Compound  Theory  Remark  Electron barrier [eV]  Hole barrier [eV]
RuB2 on GaAs(001)  r2SCAN with HSE06 band edges  this method failed its lab check  0.45  0.78